Q: What does LDA give for LuNi2Ge2 [I4/mmm] (remark: doubtful: it includes the strain energy of another functional's geometry)?
A: The formation enthalpy is -0.7 eV atom⁻¹.

Q: What does MACE-MPA-0 (machine-learned potential) give for IrNi2Cu [I4/mmm]?
A: The formation enthalpy is 0.0 eV atom⁻¹.

Task: estimate the PBE result for NbW3 [Pm-3m].
Answer: formation enthalpy 0.5 eV atom⁻¹

Q: What does rev-vdW-DF2 give for Cs4F4HgTe [P3m1]?
A: The formation enthalpy is -2.2 eV atom⁻¹.